First-principles data

C₁₅H₁₈ClF₂NO [C2] was studied in r2SCAN+rVV10, where its field gradient Vzz (O) equals -19.3 ×10²¹ V/m², its field gradient's asymmetry (O) equals 0.85, its quadrupole coupling size (O) equals 11.9 MHz, its highest NQR line (O) equals 3.23 MHz, its field gradient Vzz (N) equals -3.37 ×10²¹ V/m² and its field gradient's asymmetry (N) equals 0.49.
Within r²SCAN, Y₇NiSe₅ [Cmcm] is found to have a field gradient Vzz (Ni) of 4.79 ×10²¹ V/m², a field gradient's asymmetry (Ni) of 0.96, a quadrupole coupling size (Ni) of 18.7 MHz and a highest NQR line (Ni) of 10.7 MHz.
Ti₃MoPd₂ [Cmmm] was studied in r²SCAN, where its field gradient Vzz (Mo) equals 2.41 ×10²¹ V/m², its field gradient's asymmetry (Mo) equals 0.38, its quadrupole coupling size (Mo) equals 1.28 MHz and its highest NQR line (Mo) equals 0.374 MHz.
Rh₄Zn₂InSn [P4/mmm] was studied in r²SCAN, where its field gradient Vzz (Rh) equals 1.12 ×10²¹ V/m², its field gradient's asymmetry (Rh) equals 0.90, its field gradient Vzz (In) equals -0.36 ×10²¹ V/m², its field gradient's asymmetry (In) equals 0.00, its quadrupole coupling size (In) equals 6.70 MHz and its highest NQR line (In) equals 1.12 MHz.
Within r²SCAN, VPd3Pt [Cmcm] is found to have a field gradient Vzz (V) of 0.82 ×10²¹ V/m², a field gradient's asymmetry (V) of 0.70, a quadrupole coupling size (V) of 1.03 MHz and a highest NQR line (V) of 0.210 MHz.
Sr₂Zn₃In₄Al [P4̄m2] was studied in r²SCAN, where its field gradient Vzz (Sr) equals 2.25 ×10²¹ V/m², its field gradient's asymmetry (Sr) equals 0.24, its quadrupole coupling size (Sr) equals 16.6 MHz, its highest NQR line (Sr) equals 2.75 MHz, its field gradient Vzz (Al) equals -1.52 ×10²¹ V/m² and its field gradient's asymmetry (Al) equals 0.00.
Within r²SCAN, Nb₄SnGeC₂ [P6̄m2] is found to have a field gradient Vzz (C) of 0.03 ×10²¹ V/m².
TlCeP2Se6 [P21/c] was studied in r2SCAN+rVV10, where its field gradient Vzz (Tl) equals 6.30 ×10²¹ V/m² and its field gradient's asymmetry (Tl) equals 0.36.
Within r²SCAN, Li6AmO6 [R-3m] is found to have a field gradient Vzz (Li) of 0.145 ×10²¹ V/m², a field gradient's asymmetry (Li) of 0.29, a quadrupole coupling size (Li) of 0.141 MHz, a highest NQR line (Li) of 0.071 MHz, a field gradient Vzz (O) of 5.36 ×10²¹ V/m² and a field gradient's asymmetry (O) of 0.32.
Li₄ZnReO₆ [C2] was studied in r²SCAN, where its field gradient Vzz (Zn) equals 1.45 ×10²¹ V/m², its field gradient's asymmetry (Zn) equals 0.87, its quadrupole coupling size (Zn) equals 4.29 MHz, its highest NQR line (Zn) equals 1.16 MHz, its field gradient Vzz (Re) equals 5.24 ×10²¹ V/m² and its field gradient's asymmetry (Re) equals 0.04.
Within r²SCAN, Ca₂ZnSn₂ [C2/m] is found to have a field gradient Vzz (Zn) of -2.06 ×10²¹ V/m², a field gradient's asymmetry (Zn) of 0.19, a quadrupole coupling size (Zn) of 6.06 MHz and a highest NQR line (Zn) of 1.81 MHz.
Ca₂RhSbO₆ [P2₁/c] was studied in r²SCAN, where its field gradient Vzz (Sb) equals -2.16 ×10²¹ V/m², its field gradient's asymmetry (Sb) equals 0.13, its quadrupole coupling size (Sb) equals 28.3 MHz and its highest NQR line (Sb) equals 8.47 MHz.